First-principles data

According to r²SCAN+U and HSE06, monoclinic Co2TeO3 in C2/c has a highest polar longitudinal frequency of 654 cm-1. According to r²SCAN, SrScSi4N7 in P63mc has a highest polar longitudinal frequency of 1064 cm-1. According to r²SCAN, CaTeF6 in Fm-3m (remark: has imaginary modes) has a highest polar longitudinal frequency of 528 cm-1. According to r²SCAN, tetragonal BeZnSi2As4 in I-4 has a highest polar longitudinal frequency of 515 cm-1. At the r²SCAN level, zinc silicate-V shows a highest polar longitudinal frequency of 1002 cm-1. According to r²SCAN and r²SCAN+rVV10, orthorhombic hafnium trisulfide in Cmcm has a highest polar longitudinal frequency of 526 cm-1. At the r²SCAN and r²SCAN+rVV10 level, monoclinic calcium amidoborane in C2 shows a highest polar longitudinal frequency of 3528 cm-1. At the r²SCAN level, orthorhombic KLiO in Cmce shows a highest polar longitudinal frequency of 694 cm-1. At the r²SCAN level, arsenopyrite-type rhodium diphosphide shows a highest polar longitudinal frequency of 462 cm-1. According to r²SCAN and HSE06, Tm2Cu(SO4)2(TeO3)2 in P-1 has a highest polar longitudinal frequency of 1252 cm-1. At the r²SCAN and r²SCAN+rVV10 level, Sr4GeP4 in P-43n shows a highest polar longitudinal frequency of 359 cm-1. According to r²SCAN, rhombohedral Nb2Ru3Sn2 in R3m has a highest polar longitudinal frequency of 283 cm-1.